The (110) surface of Ti2BeAl (P4/mmm) (slab: large) was studied in r2SCAN, where its adsorption energy of Cl by r2SCAN equals -2.49 eV.